Simulation summary

Rb4KH5 in R-3m, #166 / r²SCAN / lowest q = 0 optical phonon frequency ν_opt (minus sign if imaginary): 34.04 cm⁻¹ / orientationally averaged electronic relative permittivity εr,∞: 2.632 / n∞ (orientational average): 1.622 / linear birefringence (e-ray index minus o-ray index): 0.001